r²SCAN+rVV10 run on HgBeO2 in Pna21 finished: unit cell volume = 172.5 Å³, number of atoms in the cell = 16
r²SCAN+rVV10 run on TiVCo2P2 in P-4m2 finished: unit-cell volume (6 atoms) = 77.38 Å³, volume per atom = 12.90 Å³
r2SCAN run on SrCaMoO5 in P21 finished: volume of the conventional unit cell (Z = 4) = 447.7 Å³
PBEsol+U run on CdBe3Se3Te in R3m finished: unit cell volume (hexagonal axes, 24 atoms) = 500.0 Å³, volume per atom = 20.83 Å³